First-principles data

monoclinic Ni<sub>3</sub>OF<sub>5</sub> in P2<sub>1</sub>, no. 4 by r2SCAN+U => electron effective mass along b 18 m_e